DFT results

Compound & Symmetry & Functional & Sizes of spin moments (with spin-orbit coupling, Pu) [μB] & Net spin moment (with spin-orbit coupling) [μB per formula unit] \\
\hline
PuAgKCl$_{5}$ & C2/c, no. 15 & r2SCAN+rVV10 & 4.54 & 4.86 \\